Computed values

r2SCAN run on Sc2MgAl [Fm-3m] finished: energy above hull (E_hull) = 0.0 meV/atom, cohesive energy (E_coh) = 3.64 eV per atom, Fermi-level density of states = 0.61 per eV per atom, bare electronic specific heat coefficient γ = 5.76 mJ/(mol K²), density ρ = 2.82 g/cm^3
r2SCAN run on Co2FeGa [P4/mmm] finished: energy above hull (E_hull) = 43 meV/atom, cohesive energy (E_coh) = 4.45 eV per atom, Fermi-level density of states = 0.25 per eV per atom, bare electronic specific heat coefficient γ = 2.40 mJ/(mol K²), density ρ = 8.68 g/cm^3